Calculated properties

BeZnPbTe3 [Cc]
functional: DFT-PBEsol
CBM effective mass: 0.35 m_e

Zn<sub>3</sub>Cd<sub>2</sub>MgS<sub>6</sub> [P3m1, #156]
functional: DFT-r2SCAN
CBM effective mass: 0.20 m_e